r2SCAN run on PtRuGeSi (Pmn21, #31) finished: volume of the unit cell = 118.5 Å³, number of formula units Z = 2
r2SCAN run on V2SrO4Se2 (P1, #1) finished: volume of the unit cell (Z = 8) = 1227 Å³